Calculations on LiNbN2 [I41/amd] with r²SCAN+rVV10 yield a total magnetic moment per formula unit of 0.00 μB.

Calculations on SmTlSe2 [#166] with PBEsol+SOC (remark: other calculations of this phase find no net moment) yield a total magnetic moment per formula unit of 5.06 μB.

Calculations on CsMoSO6 [#149] with LDA yield a total magnetic moment per formula unit of 0.19 μB.

With r²SCAN, we obtain for NbFe4Si2 [#136] a total magnetic moment per formula unit of 9.2 μB.

Calculations on Cu3PSe2S2 [#31] with r²SCAN yield a total magnetic moment per formula unit of 0.00 μB.

With PBE, we obtain for Fe5PtNi4 [#123] (remark: another spin order may be lower) a total magnetic moment per formula unit of 16.40 μB.

With WC, we obtain for Fe3Co2Pt [P4/mmm] (remark: another spin order may be lower) a total magnetic moment per formula unit of 12.03 μB.

With r²SCAN, we obtain for sodium metagallate [#166] a total magnetic moment per formula unit of 0.00 μB.